Calculated properties

We ran r²SCAN on trigonal RbCdSbF6 in P3, no. 143 and found that its me* in the ab plane is 3.1 m_0 and its electron effective mass along [001] is 1.3 m_0. When monoclinic AgCuCrF6 in C2/c, no. 15 is calculated with r2SCAN+U, the electron effective mass along an axis tilted 5 degrees from [101] is 17 m_0.